AlZr3Ge5 [Amm2, #38]
functional: r2SCAN
unscreened plasma frequency: 2.92 eV
root mean square (RMS) electron velocity on the Fermi surface: 5.03 ×10⁵ m/s
ρ·λ: 31.9 ×10⁻¹⁶ Ω m²
smallest intraband plasma frequency: 1.65 eV
ωp,max: 3.86 eV
product of bulk resistivity and mean free path (ρ0λ) along the optimal axis: 19.6 ×10⁻¹⁶ Ω m²